Q: What does r2SCAN give for a (100)-oriented surface of Ge2N2O in Cmc21 (outermost layer half a plane of O, subsurface Ge, from the bulk band edges)?
A: The surface IP is 9.9 eV.

Q: What does r2SCAN give for Er2CoAl3 in P63/mmc?
A: The K0 is 92 GPa.

Task: estimate the r2SCAN+SOC result for La2MgS5Zn in Cmc21.
Answer: Seebeck tensor component Saa at 900 K without doping -446 μV K⁻¹ and intrinsic b-axis thermopower at 900 K 60 μV K⁻¹

Q: What does HSE06 give for CsH4KRb2 in P4/mmm (-3% biaxial strain in the (001) plane)?
A: The strain component in the direction normal to (001) is 1.158 %.

Q: What does r2SCAN give for Na3O4Zn2 in Pnnm?
A: The mean Bader atomic volume of sodium is 8.1 Å^3, the mean Bader atomic volume of zinc is 10.7 Å^3 and the mean Bader atomic volume of oxygen is 16.2 Å^3.

Q: What does r2SCAN give for zavaritskite (BiOF) in P4/nmm?
A: The frequency of the strongest Raman-active phonon is 169 cm^-1, the integrated intensity of the strongest Raman line as a percentage of the total is 69, the Raman scattering efficiency S of the strongest mode is 390 ×10⁻⁹ per cm per sr, the total Raman efficiency S_tot is 570 ×10⁻⁹ per cm per sr and the isotropic average of the electronic dielectric tensor is 4.57.

Task: estimate the r2SCAN result for LiScIrAs in F-43m.
Answer: K0 132 GPa

Q: What does OFR2 give for GaMg6Sn2 in P-62m?
A: The ρ is 3.82 g/cm3.

Task: estimate the r2SCAN+rVV10 with HSE06 band edges result for Fddd SrN6 (001) on F-43m InP (100), coincidence cell 2.
Answer: valence band step from InP to SrN6 -1.51 eV and conduction band step from InP to SrN6 2.02 eV

Experiment gives CoPd3 (phase not stated) a saturation moment per atom of 0.85 μB (extrapolated to 0 K and infinite field, magnetic induction).
Task: estimate the r2SCAN result for CoPd3 in Pm-3m.
Answer: magnetisation μ0M 0.64 T and spin polarization P at the Fermi energy -57 %

Q: What does r2SCAN+DMFT at 600 K give for defect chalcopyrite Ga2MnS4?
A: The percentage of magnetic-ion-derived states at the poorer edge of the DMFT gap Eg, reported as 0 if Eg is zero or set by a wide band is 22 %.

Task: estimate the r2SCAN result for LiPdIO6 in P-31c.
Answer: palladium 4d occupation number per atom 7.9, VBM-referenced center of mass of the occupied Pd 4d partial DOS -3.65 eV, iodine 5p occupation number per atom 1.5, VBM-referenced center of mass of the occupied I 5p partial DOS -6.44 eV, oxygen 2p occupation number per atom 4.9 and VBM-referenced center of mass of the occupied O 2p partial DOS -2.88 eV